DFT results

SbVC₂ (R3m), two-dimensional structure, 2-layer slab; PBE+D3(BJ); cleavage energy Ecl: 0.5 J/m2
tetradymite (Bi₂Te₂S), two-dimensional structure, thickness 1 layer; r²SCAN+D3(BJ); cleavage energy Ecl: 0.3 J/m2
ordered SnS₁.₅Se₀.₅ (C2/m), two-dimensional structure, thickness 1 layer; PBE+D3(BJ); cleavage energy Ecl: 0.3 J/m2
BiSbSe₂Te (R3m), two-dimensional structure, 2-layer slab; r²SCAN+rVV10; cleavage energy Ecl: 0.3 J/m2
GaTlSSe (P3m1), two-dimensional structure, thickness 1 layer; LDA; cleavage energy Ecl: 0.2 J/m2
PtSnS₄ (P2/m), two-dimensional structure, 2-layer slab; vdW-DF-cx; cleavage energy Ecl: 0.4 J/m2
α-SnO (P4/nmm), two-dimensional structure, 2-layer slab; rev-vdW-DF2; cleavage energy Ecl: 0.4 J/m2
NbWMoS6 (Cm), sheet, 1 layer; PBE+D3(BJ); cleavage energy Ecl: 0.6 J/m2
InBiPCl (R3m), sheet, 3 layers; PBE+D3(BJ); cleavage energy Ecl: 0.7 J/m2
PbO (P4/nmm), two-dimensional structure, 3-layer slab; rVV10; cleavage energy Ecl: 0.5 J/m2
ordered W₀.₅Mo₀.₅SSe (Cm), two-dimensional structure, thickness 1 layer; r²SCAN+rVV10; cleavage energy Ecl: 0.3 J/m2
Bi2PCl2I (Pmn21), sheet, 2 layers; SevenNet-l3i5+D3(BJ) (machine-learned potential); cleavage energy Ecl: 0.3 J/m2